Compound & Symmetry & System & Theory & Result \\
\hline
CuCN2 & Cmcm & - & HSE06 & largest absolute integrated magnetization in any Cu atomic sphere 0.64 μB \\
pyrargyrite silver orthothioantimonite & #161 & holes in the valence band & HSE06+SOC & maximum PF/τ at 300 K 3.0 ×10¹⁰ W/(m K² s); maximum PF/τ at 600 K 8.2 ×10¹⁰ W/(m K² s); maximum PF/τ at 900 K 14 ×10¹⁰ W/(m K² s) \\